First-principles data

| Formula | Symmetry | Functional | Field gradient Vzz (Y) [×10²¹ V/m²] | Field gradient's asymmetry (Y) |
|---|---|---|---|---|
| yttrium tungsten zinc carbide (Y2W4Zn3C3) | C2/c | r²SCAN | 8.48 | 0.44 |